Calculated properties

Calculations on tetragonal intermetallic Fe3Zn [P4/mmm] with GGA-PBEsol (remark: doubtful: it relaxed to a cell whose proportions differ from the given one's by over 8%) yield a net moment per formula unit of 2.55 μB.
With optB88-vdW, we obtain for hexagonal Ni3Mn3AsP2 [P-62m] (remark: not the ground state) a net magnetic moment per f.u. of 7.39 μB.